{"formula": "Ni₆BP₂", "sg": "P-62m, hexagonal", "xc": "r2SCAN", "field gradient Vzz (B) [×10²¹ V/m²]": -0.38, "field gradient's asymmetry (B)": 0.00, "quadrupole coupling size (B) [MHz]": 0.370, "highest NQR line (B) [MHz]": 0.185, "field gradient Vzz (P) [×10²¹ V/m²]": 2.26, "field gradient's asymmetry (P)": 0.00}
{"formula": "CaBiO₃", "sg": "R3, rhombohedral", "case": "mobile electrons", "xc": "HSE06 + SOC", "Seebeck coefficient at 300 K (doping 1e+18 per cm³) [μV/K]": -530, "Seebeck coefficient at 300 K (doping 1e+19 per cm³) [μV/K]": -333, "Seebeck coefficient at 300 K (doping 1e+20 per cm³) [μV/K]": -151, "Seebeck coefficient at 300 K (doping 1e+21 per cm³) [μV/K]": -42}